Simulation summary

Pt5Fe3 (Cmmm) was studied in r2SCAN, where its shear modulus equals 94.6 GPa, its E-modulus equals 250 GPa, its Poisson's ratio ν equals 0.32, its theoretical density equals 16.6 g/cm³, its bulk modulus of elasticity equals 230 GPa and its universal anisotropy index (5G_V/G_R + K_V/K_R − 6) equals 0.41.
GdY3P4O16 (Cm) was studied in r2SCAN, where its shear modulus equals 63.0 GPa, its E-modulus equals 166 GPa, its Poisson's ratio ν equals 0.31, its theoretical density equals 4.60 g/cm³, its bulk modulus of elasticity equals 143 GPa and its universal anisotropy index (5G_V/G_R + K_V/K_R − 6) equals 3.4.
Within r2SCAN, Mo5W6V (Immm) is found to have a shear modulus of 140 GPa, an E-modulus of 362 GPa, a Poisson's ratio ν of 0.29, a theoretical density of 14.5 g/cm³, a bulk modulus of elasticity of 291 GPa and a universal anisotropy index (5G_V/G_R + K_V/K_R − 6) of 0.12.
Within r2SCAN, YRuIrSi2 (I-4m2) is found to have a shear modulus of 107 GPa, an E-modulus of 267 GPa, a Poisson's ratio ν of 0.25, a theoretical density of 8.85 g/cm³, a bulk modulus of elasticity of 175 GPa and a universal anisotropy index (5G_V/G_R + K_V/K_R − 6) of 0.13.
Within r2SCAN+rVV10, VTaCSe2 (P3m1) is found to have a shear modulus of 47.5 GPa, an E-modulus of 116 GPa, a Poisson's ratio ν of 0.22, a theoretical density of 8.26 g/cm³, a bulk modulus of elasticity of 53.8 GPa and a universal anisotropy index (5G_V/G_R + K_V/K_R − 6) of 4.5.
Zn5ScCa4 (P4/mmm) was studied in r2SCAN, where its shear modulus equals 28.1 GPa, its E-modulus equals 69.2 GPa, its Poisson's ratio ν equals 0.23, its theoretical density equals 3.84 g/cm³, its bulk modulus of elasticity equals 42.7 GPa and its universal anisotropy index (5G_V/G_R + K_V/K_R − 6) equals 0.89.
Within r2SCAN, OsNa3H7 (P42/mnm) is found to have a shear modulus of 19.3 GPa, an E-modulus of 48.0 GPa, a Poisson's ratio ν of 0.25, a theoretical density of 3.73 g/cm³, a bulk modulus of elasticity of 31.6 GPa and a universal anisotropy index (5G_V/G_R + K_V/K_R − 6) of 0.26.
CuCoHfS4 (Imma) was studied in r2SCAN, where its shear modulus equals 43.0 GPa, its E-modulus equals 113 GPa, its Poisson's ratio ν equals 0.31, its theoretical density equals 5.76 g/cm³, its bulk modulus of elasticity equals 101 GPa and its universal anisotropy index (5G_V/G_R + K_V/K_R − 6) equals 0.22.
Within r2SCAN, Ga4PdIr3Ca2 (P-4m2) is found to have a shear modulus of 33.1 GPa, an E-modulus of 91.4 GPa, a Poisson's ratio ν of 0.38, a theoretical density of 9.50 g/cm³, a bulk modulus of elasticity of 124 GPa and a universal anisotropy index (5G_V/G_R + K_V/K_R − 6) of 0.24.
tungsten oxytetrachloride (I4) was studied in r2SCAN+U+rVV10, where its shear modulus equals 11 GPa and its E-modulus equals 27 GPa.
Tl2Pt (I4/mcm) was studied in r2SCAN, where its shear modulus equals 22.3 GPa, its E-modulus equals 60.8 GPa, its Poisson's ratio ν equals 0.36, its theoretical density equals 14.8 g/cm³, its bulk modulus of elasticity equals 74.2 GPa and its universal anisotropy index (5G_V/G_R + K_V/K_R − 6) equals 0.65.
Within r2SCAN+rVV10, MgSi2As2Br2 (R-3m) is found to have a shear modulus of 20 GPa and an E-modulus of 48 GPa.
CoTeS (P3m1) was studied in r2SCAN+rVV10, where its shear modulus equals 22.8 GPa, its E-modulus equals 60.4 GPa, its Poisson's ratio ν equals 0.32, its theoretical density equals 6.47 g/cm³, its bulk modulus of elasticity equals 46.4 GPa and its universal anisotropy index (5G_V/G_R + K_V/K_R − 6) equals 3.0.
AlGaMn2 (Pmmm) was studied in r2SCAN, where its shear modulus equals 74.9 GPa, its E-modulus equals 180 GPa, its Poisson's ratio ν equals 0.20, its theoretical density equals 6.13 g/cm³, its bulk modulus of elasticity equals 100 GPa and its universal anisotropy index (5G_V/G_R + K_V/K_R − 6) equals 0.90.
La4AsP2N (Cmcm) was studied in r2SCAN+rVV10, where its shear modulus equals 33.1 GPa, its E-modulus equals 85.4 GPa, its Poisson's ratio ν equals 0.29, its theoretical density equals 5.39 g/cm³, its bulk modulus of elasticity equals 66.5 GPa and its universal anisotropy index (5G_V/G_R + K_V/K_R − 6) equals 0.56.
Pd2FeF8 (C2/m) was studied in r2SCAN+U, where its shear modulus equals 22.7 GPa, its E-modulus equals 59.6 GPa, its Poisson's ratio ν equals 0.31, its theoretical density equals 4.96 g/cm³, its bulk modulus of elasticity equals 44.0 GPa and its universal anisotropy index (5G_V/G_R + K_V/K_R − 6) equals 5.0.